Calculated properties

formula  symmetry  theory  result
tetragonal Cd8Mg  No. 139  GGA-PBEsol  unit-cell volume (Z = 2) 376.4 Å³
orthorhombic ordered Hf0.75Zr0.25Al3  No. 38  GGA-PBE  volume of the conventional unit cell 552.1 Å³; number of atoms in the cell 32
monoclinic ordered Ba2CuAs0.5P0.5  No. 10  HISS  cell volume V (8 atoms) 311.9 Å³
rhombohedral Cr2Ta5  No. 166  GGA-PBEsol  unit cell volume (hexagonal axes) 331.5 Å³; number of atoms in the cell 21; volume per atom 15.78 Å³
monoclinic Al2AsCs2RbSe3  No. 11  r2SCAN+rVV10  cell volume (Z = 4) 1185 Å³; volume per atom 32.91 Å³
CInTi2 MAX phase  -  r2SCAN meta-GGA  cell volume (Z = 2) 120.1 Å³
InGa4Sb5  I-4  MACE-MPA-0 (machine-learned potential)  cell volume V (20 atoms) 619.5 Å³; volume per atom 30.98 Å³
rhombohedral Al5AsIn2Sb6  No. 160  r2SCAN meta-GGA  cell volume (hexagonal axes) 1265 Å³; number of atoms in the cell 42
monoclinic CuIn2  No. 15  r2SCAN meta-GGA  conventional cell volume (12 atoms) 243.4 Å³
SnPbO2  P4/nmm  rev-vdW-DF2  cell volume V 154.4 Å³; number of atoms in the cell 8
hexagonal MoSeTe  No. 186  rev-vdW-DF2  volume of the conventional unit cell 136.6 Å³; number of atoms in the cell 6
orthorhombic TaAs (tantalum arsenide)  No. 71  r2SCAN meta-GGA  conventional cell volume (8 atoms) 140.5 Å³
NbP  I41md  revPBE  cell volume V 129.0 Å³; number of formula units Z 4
trigonal CGeSn2  No. 156  rev-vdW-DF2  unit cell volume 185.1 Å³; number of atoms in the cell 8
trigonal CdHgTe3Zn  No. 156  Stillinger-Weber (force field)  conventional cell volume 191.1 Å³; number of formula units Z 1
monoclinic O5SbW  No. 7  r2SCAN+rVV10  cell volume (56 atoms) 700.6 Å³